First-principles data

When a neutral missing Zn atom (v_Zn) in ZnY2S4 (space group Pnma) (Zn-rich) is calculated with DFT-r2SCAN, the change in total magnetic moment is 0.0 μ_B.
We ran DFT-r2SCAN on a neutral missing C atom (v_C) in huntite CaMg3C4O12 (site 9e at 0.46 0 0.5, C-rich) and found that its change in total magnetic moment is 0.0 μ_B.
We ran r2SCAN+U on a neutral missing Cr atom (v_Cr) in CrBaF6 (space group C2/m) (Cr-rich) and found that its change in total magnetic moment is 0.0 μ_B.
We ran r2SCAN+rVV10 on a neutral Mo vacancy in ZrMo2O8 (space group C2/m) (Mo-rich) and found that its change in total magnetic moment is 0.0 μ_B.